Computed values

With r2SCAN+rVV10, we obtain for TaC2H6TeCl5 in Cmc21 a distance between the nearest carbon and hydrogen atoms of 1.09 Å, a distance between the nearest carbon and tellurium atoms of 2.13 Å and a distance between the nearest tantalum and chlorine atoms of 2.31 Å.
Calculations on C3 Mo2 Sc2 in C2/m with r²SCAN yield a distance between the nearest molybdenum and carbon atoms of 2.04 Å and a distance between the nearest scandium and carbon atoms of 2.29 Å.
Calculations on Ba2AlSn2F11 in P32 with r²SCAN yield a distance between the nearest aluminum and fluorine atoms of 1.77 Å, a distance between the nearest tin and fluorine atoms of 2.03 Å and a distance between the nearest barium and fluorine atoms of 2.57 Å.
With r2SCAN+U, we obtain for Li3Fe(BO3)2 in P-1 a distance between the nearest boron and oxygen atoms of 1.34 Å, a distance between the nearest iron and oxygen atoms of 1.86 Å and a distance between the nearest lithium and oxygen atoms of 1.90 Å.
Calculations on K4 La3 S8 Tl1 in R-3m with r2SCAN+rVV10 yield a distance between the nearest thallium and sulfur atoms of 2.82 Å, a distance between the nearest lanthanum and sulfur atoms of 2.88 Å and a distance between the nearest potassium and sulfur atoms of 3.18 Å.
With r²SCAN, we obtain for H3 O8 Ti1 Y3 in P21/m a distance between the nearest oxygen and hydrogen atoms of 0.97 Å, a distance between the nearest titanium and oxygen atoms of 1.78 Å and a distance between the nearest yttrium and oxygen atoms of 2.22 Å.
Calculations on Ca2 In1 Pd2 in C2/c with r²SCAN yield a distance between the nearest palladium and indium atoms of 2.70 Å, a distance between nearest palladium atoms of 2.70 Å and a distance between the nearest calcium and palladium atoms of 3.04 Å.
Calculations on Ca4LaMg5 in P4/mmm with r²SCAN yield a distance between the nearest calcium and magnesium atoms of 3.43 Å and a distance between the nearest lanthanum and magnesium atoms of 3.47 Å.
With r²SCAN, we obtain for Ni2 Pd1 Y4 in I-42d a distance between the nearest yttrium and nickel atoms of 2.67 Å and a distance between the nearest yttrium and palladium atoms of 2.82 Å.
With r²SCAN, we obtain for Ra2 Sn1 in Fm-3m a distance between the nearest radium and tin atoms of 3.75 Å.
Calculations on Co1 O6 Pb2 Te1 in R-3 with r2SCAN+U yield a distance between the nearest tellurium and oxygen atoms of 1.93 Å, a distance between the nearest cobalt and oxygen atoms of 2.12 Å and a distance between the nearest lead and oxygen atoms of 2.58 Å.
Calculations on Co3 F4 O2 in P-1 with r2SCAN+U yield a distance between the nearest cobalt and oxygen atoms of 1.74 Å and a distance between the nearest cobalt and fluorine atoms of 1.96 Å.
Calculations on Sc3FePd12 in P4/mmm with r²SCAN yield a distance between the nearest iron and palladium atoms of 2.72 Å, a distance between nearest palladium atoms of 2.72 Å and a distance between the nearest scandium and palladium atoms of 2.79 Å.
With r²SCAN, we obtain for Ge2 La6 Ni1 in P-62m a distance between the nearest lanthanum and nickel atoms of 2.90 Å and a distance between the nearest lanthanum and germanium atoms of 3.21 Å.
With r²SCAN, we obtain for As3 Mn5 Sr1 in Cmcm a distance between the nearest manganese and arsenic atoms of 2.45 Å, a distance between nearest manganese atoms of 2.62 Å and a distance between the nearest strontium and arsenic atoms of 3.19 Å.
Calculations on Au1 Sb2 Te1 in R-3m with r2SCAN+rVV10 yield a distance between the nearest gold and antimony atoms of 2.81 Å and a distance between the nearest antimony and tellurium atoms of 3.15 Å.
With r²SCAN, we obtain for Au1 Hf5 Ru4 in P4/mmm a distance between the nearest hafnium and ruthenium atoms of 2.79 Å and a distance between the nearest hafnium and gold atoms of 2.96 Å.
With r²SCAN, we obtain for Sc5NiPd2 in Pbam a distance between the nearest scandium and nickel atoms of 2.48 Å and a distance between the nearest scandium and palladium atoms of 2.69 Å.
Calculations on Mg1 Rh2 Zr1 in P4/mmm with r²SCAN yield a distance between the nearest zirconium and rhodium atoms of 2.76 Å and a distance between the nearest magnesium and rhodium atoms of 2.77 Å.
Calculations on Cu4 S4 Ti1 in I-42m with r²SCAN yield a distance between the nearest titanium and sulfur atoms of 2.29 Å and a distance between the nearest copper and sulfur atoms of 2.31 Å.
With r2SCAN+rVV10, we obtain for C10H16O4 in P21 a distance between the nearest hydrogen and oxygen atoms of 0.98 Å, a distance between the nearest carbon and hydrogen atoms of 1.09 Å and a distance between the nearest carbon and oxygen atoms of 1.22 Å.
With r²SCAN, we obtain for B12 H12 I1 Rb3 in R-3m a distance between the nearest boron and hydrogen atoms of 1.20 Å, a distance between the nearest rubidium and hydrogen atoms of 3.03 Å and a distance between the nearest hydrogen and iodine atoms of 3.45 Å.
With r²SCAN, we obtain for N1 O1 Zr3 in R-3 a distance between the nearest zirconium and nitrogen atoms of 2.24 Å and a distance between the nearest zirconium and oxygen atoms of 2.28 Å.
Calculations on Cd2NiPaO6 in C2/m with r2SCAN+U yield a distance between the nearest nickel and oxygen atoms of 1.88 Å, a distance between the nearest protactinium and oxygen atoms of 2.10 Å and a distance between the nearest cadmium and oxygen atoms of 2.17 Å.